Calculated properties

G0W0@HSE06 with spin-orbit coupling run on AgIn2AsTe2 (I-4m2) finished: E_inv (G0W0, negative for inverted bands) = 0.60 eV, energy margin of the class assignment at the G0W0 level = 0.60 eV, persistent inversion energy in the single-shot GW approximation = 0.60 eV